r2SCAN+rVV10 with HSE06 band edges run on Bi4Mg5Ba (No. 164), Bi monovacancy, Wyckoff position 2d (1/3, 2/3, 0.4) finished: (1+/0) level relative to the valence band maximum = 0.52 eV, donor ionization energy (1+/0) = 0.07 eV